Calculated properties

According to PET-OMat-S (machine-learned potential), ThZnLi2Te4 (space group P2/m, no. 10) has a conventional cell volume of 227.8 Å³ and a number of atoms in the cell of 8.

At the DFT-r2SCAN level, GaInB2N4 (space group P-42m, no. 111) shows a unit-cell volume (8 atoms) of 74.02 Å³.

According to r²SCAN+rVV10, HgK2O2 (space group I4/mmm, no. 139) has a unit-cell volume (10 atoms) of 206.5 Å³ and a volume per atom of 20.65 Å³.

At the DFT-r2SCAN level, Sc4S3 (space group Cmmm) shows a unit-cell volume of 268.8 Å³, a number of formula units Z of 2 and a volume per atom of 19.20 Å³.

At the DFT-HSE06 level, copper indium telluride (CuInTe2) (space group I-42d, no. 122) shows a volume of the conventional unit cell of 489.3 Å³ and a number of atoms in the cell of 16.

According to DFT-r2SCAN, vanadium dioxide(B) has a volume of the conventional unit cell of 270.5 Å³, a number of formula units Z of 8 and a volume per atom of 11.27 Å³.

According to DFT-PBEsol, Mg3CrN4 (space group C2/m) has a conventional cell volume (Z = 4) of 369.3 Å³ and a volume per atom of 11.54 Å³.

According to optB88-vdW, MoNiCu2O6 (space group R3, no. 146) (remark: doubtful) has a unit cell volume (hexagonal axes, 30 atoms) of 316.0 Å³.

According to MACE-MPA-0 (machine-learned potential), Al2Ga3N4P (space group R3m, no. 160) has a cell volume V (hexagonal axes) of 380.5 Å³ and a number of formula units Z of 3.

At the DFT-PBEsol level, GaAlCu2Se2Te2 (space group C2, no. 5) shows a conventional cell volume of 384.4 Å³ and a number of formula units Z of 2.

According to DFT-r2SCAN, Zn4Pt5Fe (space group P4/mmm, no. 123) has a unit cell volume (Z = 1) of 141.1 Å³.

According to SevenNet-l3i5 (machine-learned potential), Ga3PtY (space group I-4m2, no. 119) has a unit cell volume (Z = 2) of 186.6 Å³ and a volume per atom of 18.66 Å³.

At the DFT-PBEsol level, fcc ruthenium shows a cell volume (4 atoms) of 53.14 Å³.

At the DFT-PBEsol level, Al2Ag2Y (space group I4/mmm, no. 139) shows a volume of the conventional unit cell (Z = 2) of 195.6 Å³.

At the PBE+U level, Co2Pb3Ge4O14 (space group P1, no. 1) shows a cell volume of 323.4 Å³, a number of formula units Z of 1 and a volume per atom of 14.06 Å³.

According to DFT-r2SCAN, ZrAuAl (space group P-6m2) has a cell volume V (Z = 1) of 55.40 Å³.

At the DFT-PBE level, Sr6N2BiSb (space group Fm-3m, no. 225) shows a volume of the conventional unit cell of 1149 Å³ and a number of formula units Z of 4.

According to DFT-r2SCAN, InCuNiMg (space group F-43m, no. 216) has a unit cell volume of 238.7 Å³, a number of atoms in the cell of 16 and a volume per atom of 14.92 Å³.

According to r²SCAN+rVV10, boron subarsenide (B6As) (space group R-3m, no. 166) has a unit cell volume (hexagonal axes, Z = 6) of 386.0 Å³.

According to AM05, Al2InAs3 (space group Cc, no. 9) has a volume of the conventional unit cell (24 atoms) of 590.7 Å³.

According to DFT-r2SCAN, Co3FeP2 (space group Pmn2_1, no. 31) has a unit-cell volume (Z = 2) of 128.5 Å³.

According to DFT-PBEsol, Fe4LaCa3C4 (space group I4mm, no. 107) has a unit cell volume of 380.4 Å³ and a number of formula units Z of 2.

According to DFT-r2SCAN, Nb2NiLaO7Cl (space group P4/mmm, no. 123) has a cell volume V (Z = 1) of 176.2 Å³.

At the DFT-PBE level, Sn2CdBeP4 (space group I-4, no. 82) shows a conventional cell volume (16 atoms) of 367.5 Å³ and a volume per atom of 22.97 Å³.

According to PET-MAD-S 1.6+D3(BJ) (machine-learned potential), wurtzite indium antimonide (space group P6_3mc, no. 186) has a cell volume V of 137.6 Å³, a number of atoms in the cell of 4 and a volume per atom of 34.39 Å³.

At the DFT-r2SCAN level, CaSi2O5 (space group Pbam, no. 55) shows a volume of the conventional unit cell (Z = 4) of 305.0 Å³ and a volume per atom of 9.530 Å³.

At the DFT-r2SCAN level, nickel oxide (NiO) (space group P4_2/mmc, no. 131) shows a unit-cell volume (4 atoms) of 38.76 Å³ and a volume per atom of 9.689 Å³.

According to DFT-PBEsol, MgHF (space group I2_12_12_1, no. 24) has a unit cell volume (Z = 4) of 303.1 Å³.

At the revPBE level, Si7C (space group P-43m, no. 215) shows a conventional cell volume of 142.5 Å³ and a number of atoms in the cell of 8.

According to DFT-r2SCAN, Sn3Ni2Ca12 (space group I4/mmm, no. 139) has a cell volume (34 atoms) of 1030 Å³.

At the vdW-DF level, RbAg3Se2 (space group P-3m1) (remark: doubtful: it relaxed to a cell whose proportions differ from the given one's by over 8%) shows a unit-cell volume (6 atoms) of 190.3 Å³.

At the PET-OMAD-S (machine-learned potential) level, Al5RhW4 (space group P4/m, no. 83) shows a cell volume V of 146.5 Å³, a number of atoms in the cell of 10 and a volume per atom of 14.65 Å³.